Computed values

Sr3MoO6 in P1 by r2SCAN -> theoretical energy gap 2.65 eV
BaAg2Se2 in I4/mmm by HSE06 -> formation energy from the elements -1.02 eV per atom
TiNb5N6 in R32 by SCAN -> theoretical energy gap 0.00 eV
TlBi2O6 in P42/mnm by r2SCAN -> calculated density 9.11 g/cc, formation energy with respect to competing phases 37 meV per atom, cohesive energy per atom 3.55 eV per atom, density of states at the Fermi level 0.15 per eV per atom
tungstenite (tungsten disulphide) in P63/mmc, Ta substitutional on W (Ta_W), optimal growth conditions for forming the defect by r2SCAN+rVV10 with HSE06 band edges -> formation energy (charge 0, Fermi level at VBM) 0.20 eV, formation energy (charge -1, Fermi level at VBM) 0.30 eV
Cr2RhIr5 in Amm2 by r2SCAN -> plasma energy 6.00 eV, Fermi velocity v_F (rms) 5.09 ×10⁵ m/s, electrical resistivity times electron MFP 7.53 ×10⁻¹⁶ Ω m², smallest principal plasma frequency 5.80 eV, maximum plasma frequency 6.30 eV, electrical resistivity times electron mean free path (ρ·λ) for transport along the best axis 6.64 ×10⁻¹⁶ Ω m²
C3H9ClPb in P21/m, at 4 GPa by HSE06+D3 -> unit-cell edge length a 5.811 angstrom, cell length b 7.414 angstrom, lattice constant c 6.060 angstrom, calculated density 3.666 g/cc, average nearest-neighbor distance ⟨d_NN⟩ 1.265 angstrom
ScAl3N4(010) [wurtzite (11-20)] grown on HfO2(011) [Pbca] by r2SCAN+rVV10 with HSE06 band edges -> valence band step from HfO2 to ScAl3N4 1.54 eV, conduction band step from HfO2 to ScAl3N4 0.57 eV